Calculated properties

Ba5 N1 Ni4 O13 (Pm) | PBE+U | unit cell volume: 337.6 Å³ | number of formula units Z: 1 | volume per atom: 14.68 Å³
MoSn3S8 (Pm) | LDA | unit cell volume: 248.1 Å³ | number of atoms in the cell: 12
ordered Hf$_{0.5}$Zr$_{0.5}$O$_2$ (P4/nbm) | HSE06 | unit cell volume: 131.9 Å³ | number of atoms in the cell: 12
RhIrCu (P4/nmm) | r2SCAN | unit cell volume (6 atoms): 79.02 Å³ | volume per atom: 13.17 Å³
chalcopyrite CuInS$_2$ (I$\bar{4}$2d) | PBEsol | unit cell volume (Z = 4): 332.0 Å³
Cu3Au-type Pt$_3$Sn | PBE | unit cell volume (4 atoms): 66.95 Å³
Nb2 O12 Sc5 (C2/m) | PBEsol | unit cell volume (Z = 2): 433.1 Å³
Si2H7N3O2 (P-1) | HSE06+D3(BJ) | unit cell volume: 298.2 Å³ | number of atoms in the cell: 28
chalcopyrite CuBSe$_2$ | PET-OMat-S+D3(BJ) (machine-learned potential) | unit cell volume (Z = 4): 265.6 Å³
ZrTaW4 (P63mc) | r2SCAN+SOC | unit cell volume: 215.0 Å³ | number of formula units Z: 2
La2 O6 Rh1 Y1 (P2$_1$/c) | r2SCAN+rVV10 | unit cell volume (40 atoms): 528.0 Å³
Cd2 Co3 Cu3 N2 (P$\bar{4}$m2) | PBE | unit cell volume (Z = 1): 119.4 Å³